Simulation summary

compound, symmetry, functional, low-frequency dielectric constant, expt.
ordered CdGe0.5Si0.5As0.5P1.5, #1, r2SCAN, 13.2, -
Cu2AlBSe4, I-4, r2SCAN, 9.5, -
AuAlSe2, #15, r2SCAN, 12.8, -
cubic NaClO3, -, r2SCAN, 5.1, "static permittivity 5.85 (cubic, unclamped)"